Calculated properties

| Formula | Symmetry | Method | Remark | Result |
|---|---|---|---|---|
| BaO | P63/m, No. 176 | rigid-ion Morse (force field) | - | cell volume 421.7 Å³; number of atoms in the cell 12 |
| α-cristobalite SiO2 | P41212 | DFT (PBE) | - | cell volume 182.2 Å³; number of formula units Z 4 |
| BaMnO3 | P63mc, No. 186 | BLYP | - | cell volume (Z = 2) 146.4 Å³ |
| VWGe4 | C2/m, No. 12 | PET-MAD-S 1.6 (machine-learned potential) | - | cell volume (12 atoms) 176.4 Å³ |
| Mg5RhPt4 | P4/mmm, No. 123 | r2SCAN meta-GGA | - | cell volume 152.5 Å³; number of atoms in the cell 10 |
| MgIn2SnAs4 | P1 | PET-MAD-S 1.6 (machine-learned potential) | - | cell volume 450.1 Å³; number of atoms in the cell 16 |
| TiPtCoAl | P4mm, No. 99 | DFT (PBE) | - | cell volume (Z = 1) 56.07 Å³; volume per atom 14.02 Å³ |
| LiSbP2Se6 | P-31c, No. 163 | r2SCAN+rVV10 | - | cell volume 500.2 Å³; number of formula units Z 2 |
| InGa4Al2As7 | R3m | GFN1-xTB (tight binding) | - | cell volume (hexagonal axes, Z = 3) 987.5 Å³; volume per atom 23.51 Å³ |
| MgCu4S5 | R3m, No. 160 | DFT (PBE) | - | cell volume (hexagonal axes) 563.8 Å³; number of formula units Z 3 |
| VFeGaC | P-3m1 | DFT (PBEsol) | - | cell volume (8 atoms) 88.18 Å³; volume per atom 11.02 Å³ |
| Th4C3 | R-3m, No. 166 | r2SCAN+rVV10 | - | cell volume (hexagonal axes) 456.5 Å³; number of atoms in the cell 21 |
| InSiS3 | P-31m, No. 162 | DFT-LDA | - | cell volume (Z = 2) 206.8 Å³ |
| SnGe9Si6 | P3m1, No. 156 | DFT (PBE) | - | cell volume (16 atoms) 368.9 Å³ |
| CoNi3Pd4 | R3m, No. 160 | MACE-MPA-0 (machine-learned potential) | - | cell volume (hexagonal axes) 321.5 Å³; number of formula units Z 3 |
| CsCl-type YAu | - | optB88-vdW | - | cell volume (Z = 1) 46.23 Å³ |
| Cu2IBr | P4/nmm | r2SCAN+D4 | - | cell volume 192.4 Å³; number of formula units Z 2 |
| CsCa4AsO3 | P-6m2, No. 187 | r2SCAN meta-GGA | - | cell volume 227.5 Å³; number of atoms in the cell 9; volume per atom 25.28 Å³ |
| CsBr3 | R-3m, No. 166 | WC | doubtful: it relaxed to a cell whose proportions differ from the given one's by over 8% | cell volume (hexagonal axes) 635.4 Å³; number of atoms in the cell 12; volume per atom 52.95 Å³ |
| Cu2CdSnSeTe3 | Ama2 | PET-OMat-S (machine-learned potential) | - | cell volume (32 atoms) 946.8 Å³ |
| L12 Ni3Pt | Pm-3m, No. 221 | DFT (PBE) | - | cell volume 48.82 Å³; number of atoms in the cell 4 |
| Y4PtCd | F-43m, No. 216 | r2SCAN meta-GGA | - | cell volume (Z = 16) 2580 Å³ |
| Ta3Nb3Ir2 | Pmm2 | r2SCAN meta-GGA | - | cell volume 136.2 Å³; number of formula units Z 1 |
| U2Sb2BiAs | P-4m2, No. 115 | DFT (PBEsol) | - | cell volume 150.3 Å³; number of atoms in the cell 6 |
| YAgAuIn | I-4m2, No. 119 | DFT (PBEsol) | - | cell volume 162.5 Å³; number of atoms in the cell 8; volume per atom 20.32 Å³ |
| CaBiZnVO6 | P21/m | r2SCAN meta-GGA | - | cell volume (Z = 2) 292.0 Å³ |
| Ba3Sc2O5Cl2 | I4/mmm, No. 139 | r2SCAN meta-GGA | - | cell volume (24 atoms) 437.5 Å³; volume per atom 18.23 Å³ |
| Ru2P2S | P21/c, No. 14 | r2SCAN+rVV10 | - | cell volume (40 atoms) 578.0 Å³ |
| Mg4ZrSiO8 | C2/m, No. 12 | DFT (PBEsol) | - | cell volume 301.1 Å³; number of atoms in the cell 28; volume per atom 10.75 Å³ |
| TiVC2 | R-3m, No. 166 | MACE-MPA-0 (machine-learned potential) | - | cell volume (hexagonal axes) 113.8 Å³; number of formula units Z 3; volume per atom 9.483 Å³ |
| Pt3B | Pnma, No. 62 | r2SCAN meta-GGA | - | cell volume 212.5 Å³; number of atoms in the cell 16 |
| TaRuN2 | P3m1, No. 156 | DFT (PBE) | - | cell volume 50.46 Å³; number of atoms in the cell 4 |